Task: estimate the GGA-PBEsol result for a (10-10)-oriented Hf6ZrTi2 surface (P6/mmm) (8.4 Å slab).
Answer: E_vac − EF 3.39 eV

Q: What does r²SCAN+U give for Ca2Fe7O11 (C2/m)?
A: The electron DOS mass mde is 4.8 m_e, the effective density of states in the conduction band at 300 K is 2.7e+20 cm^-3, the energy distance to the next-lowest conduction band with the same spin orientation is 0.00 eV, the effective mass of a hole (m*h) is 5.1 m_e, the valence-band density-of-states effective mass is 10 m_e and the effective density of states at the valence band edge at 300 K is 8.2e+20 cm^-3.

Q: What does r²SCAN give for Au3SnSb2 (I4/mmm) (remark: metallic, and in good metals electrons carry most of the heat)?
A: The K/G is 3.94, the longitudinal wave velocity is 3.08 km s⁻¹, the transverse sound velocity is 1.34 km s⁻¹, the mean sound velocity vm is 1.52 km s⁻¹, the Debye temperature θD is 158 K and the minimum phonon thermal conductivity is 0.39 W/m-K.

Q: What does r²SCAN give for Li6WN4 (P42/nmc) (at 300 kelvin)?
A: The lattice thermal conductivity (kL) is 9.3 W/m-K, the κL (isotopically pure) is 9.5 W/m-K, the lattice contribution to the thermal conductivity with 100 nm grains is 5.5 W/m-K, the lattice thermal diffusivity is 3.2 mm²/s, the CV/V is 2.92 MJ/(m³ K) and the anharmonic phonon linewidth as a percentage of phonon frequency (weighted by heat capacity) is 1.6.

Q: What does r²SCAN give for Nb3Cr2In (P63/mmc)?
A: The mass per unit volume is 7.96 g cm⁻³, the ΔE vs. competing phases is 171 meV per atom, the E_coh is 4.66 eV atom⁻¹ and the electronic DOS g(EF) is 0.40 per eV per atom.

Task: estimate the r²SCAN+rVV10 with HSE06 band edges result for a vacant tellurium site (Va_Te) in AgCuAl2Te4 (I-42m) (growth conditions giving the lowest defect formation energy).
Answer: formation energy E_f of the defect with charge +2 for a Fermi level at the top of the valence band 2.37 eV, formation energy E_f of the defect with charge +1 for a Fermi level at the top of the valence band 3.04 eV, formation energy E_f of the defect with charge 0 for a Fermi level at the top of the valence band 2.14 eV, formation energy E_f of the defect with charge -2 for a Fermi level at the top of the valence band 4.76 eV and formation energy E_f of the defect with charge -3 for a Fermi level at the top of the valence band 6.72 eV

Q: What does r²SCAN give for Ba2SrSiO5 (I4/mcm)?
A: The electron effective mass is 1.15 m_e.

Q: What does HSE give for AlB2P3 (P3m1)?
A: The calculated minimum vertical band gap is 2.256 eV.

Task: estimate the r²SCAN+rVV10 result for In2Pu2Br7 (Cmmm).
Answer: DOS at the Fermi level (SOC included) 0.84 per eV per atom

Task: estimate the LDA result for PbCdSe2 (C2/m) (on the lattice of PbHgSe2) (remark: doubtful: the gap is so narrow that the bands may be crossed or inverted).
Answer: calculated band gap 0.07 eV

Task: estimate the r²SCAN result for a (101)-oriented AgCd2AlO4 surface (I-42m) (remark: may be polar).
Answer: surface formation energy 1.18 J m⁻²

Q: What does r²SCAN+rVV10 give for RbBi4S6 (Cmcm)?
A: The Vzz at the Rb nucleus is 2.53 ×10²¹ V/m², the ηQ(Rb) is 0.13, the magnitude of e²qQ/h at the Rb site is 8.17 MHz and the highest-frequency Rb NQR line is 4.10 MHz.

Task: estimate the r²SCAN with HSE06 band edges result for crystalline Ti3ScN4 on amorphous HfO2 (remark: a learned potential made the glass; doubtful).
Answer: φBp 4.399 eV

Task: estimate the r²SCAN+D3(BJ)-ATM+SOC result for Ag2Te3 (R-3m).
Answer: mean atomic volume 25.6 Å3/atom

Q: What does r²SCAN give for PtInGa4 (P21/m)?
A: The unscreened Drude plasma frequency ħω_p is 5.90 eV, the minimum Drude plasma frequency over polarization directions is 4.66 eV, the lowest plasmon energy is 14.14 eV, the plasmonic figure of merit −ε′/ε″ at 633 nm is 0.64, the αs (opaque sample) is 25 % and the fraction of daylight transmitted by a 10-nm-thick film is 13 %.

Q: What does r²SCAN give for a (110)-oriented C15 ScIr2 surface (top layer a half layer of Ir, then ScIr)?
A: The surface formation energy is 2.27 J m⁻².

Task: estimate the r²SCAN result for TaNbPdPt (P4mm).
Answer: Vzz at the Ta nucleus 5.09 ×10²¹ V/m², ηQ(Ta) 0.00, magnitude of e²qQ/h at the Ta site 390 MHz, highest-frequency Ta NQR line 83.5 MHz, Vzz at the Nb nucleus 1.37 ×10²¹ V/m² and ηQ(Nb) 0.00

Task: estimate the r²SCAN result for MgZn2N2 (P-3m1).
Answer: NN Zn–N separation 2.02 Å and NN Mg–N separation 2.33 Å

Task: estimate the r²SCAN result for ZrPt3Si2 (C2/m).
Answer: formation enthalpy -0.93 eV atom⁻¹

Q: What does HSE give for a defect pair of a substitutional zinc impurity at the gallium site and a substitutional indium impurity at the gallium site (Zn_Ga–In_Ga) in α-GaN?
A: The pairing energy (energy cost of separating the pair) for Fermi energy at the valence band edge is 0.04 eV, the pairing energy (energy cost of separating the pair) for Fermi energy at mid-gap is -0.01 eV, the pairing energy (energy cost of separating the pair) for Fermi energy at the conduction band edge is -0.01 eV and the pairing energy (energy cost of separating the pair) for neutral pair from neutral constituents is 0.04 eV.

Task: estimate the HSE result for behierite (TaBO4).
Answer: electronic part of the relative permittivity (εel) 4.48, index of refraction (n) 2.12, birefringence 0.017, R (below Eg) 0.128 and clamped-ion polarisability 6.81 Å³ per formula unit

Q: What does r²SCAN+SOC give for p-type transport in La3PtGa5O14 (P321) (remark: The holes are so heavy that they may hop rather than move in bands, which the calculation assumes)?
A: The (PF/τ)_max (300 K) is 4.9 ×10¹⁰ W/(m K² s), the (PF/τ)_max (600 K) is 3.4 ×10¹⁰ W/(m K² s) and the (PF/τ)_max (900 K) is 2.6 ×10¹⁰ W/(m K² s).

Task: estimate the r²SCAN+rVV10 result for CoAl(110) on Sc2O3(110) (bixbyite structure).
Answer: separation between the metal and substrate slabs 1.25 Å

Task: estimate the r²SCAN result for LaNi2Al3 (Cmcm).
Answer: plasma frequency along the a axis 3.8 eV, plasma frequency along the b axis 3.2 eV and ωp (E ∥ c) 3.0 eV

Task: estimate the r²SCAN result for Zr5CuSn3 (P63/mcm).
Answer: CIELAB lightness L* 75, colour parameter a* -2, CIELAB b* 3 and chroma in the CIE L*a*b* colour space 4

Q: What does r²SCAN shifted to the HSE06 gap+SOC give for KBi3O4I2 (Amm2)?
A: The long-wavelength refractive index is 2.41, the electronic part of the relative permittivity (εel) is 5.82, the n(589 nm) is 2.67, the long-wavelength Δn is 0.207, the Δn at 589 nm is 0.341 and the direct absorption onset at α = 1 μm⁻¹ is 2.27 eV.

Q: What does r²SCAN+rVV10 give for TlTbMgBr6 (P-31c)?
A: The electron mass m* in the basal (ab) plane is 0.87 m_e and the electron effective mass along the c axis is 1.9 m_e.

Q: What does r²SCAN give for Ti4CrAu3 (P4/mmm)?
A: The total magnetic moment per atom is 0.00 μB per atom.

Task: estimate the WC result for Rb4Au4Se2TeS (Imm2) (external pressure of 4 GPa).
Answer: calculated minimum vertical band gap 2.168 eV

Q: What does r²SCAN give for Sc3CuAu2Zn3 (P-62m)?
A: The C_abs/V of a small sphere in water (400–700 nm) is 20 μm²/μm³ and the C_abs/V of a small sphere in water (700–1350 nm) is 5.5 μm²/μm³.

Q: What does r²SCAN with HSE06 band edges give for a vacant magnesium site (Va_Mg) in sodalite-type Mg4P6N12S?
A: The transition level ε(2-/-) measured from the VBM is 2.56 eV and the transition level ε(2-/-) measured down from the CBM is 3.79 eV.

Task: estimate the HSE result for C11H13ClN2O (P-1).
Answer: calculated band gap 3.98 eV